Crystal  Symmetry  Case  Functional  Remark  Calculated bandgap energy [eV]
GdOsIrSi2  I-4m2, #119  -  HSE06  -  0.00
Na3InCr2Se6  C2/m, #12  -  HSE06  -  1.84
Ca7Hf12SnO32  Cm, #8  -  HSE06  -  3.96
Mg6PtGa2  P-62m, #189  -  HSE06  -  0.00
SmZn3P3  P63/mmc, #194  -  HSE06  4f levels left out  0.59
LaRuGe3  I4mm  (100) surface, 4.4 Å film  optB88-vdW  -  0.00
Sc2AlN3  P-3m1, #164  (0001) biaxial strain, ε∥ = -1.5%, ε⊥ = 0  SCAN  -  0.73
Ti4CdAu  Pmmn  2 + 2 superlattice  HSE06  -  0.00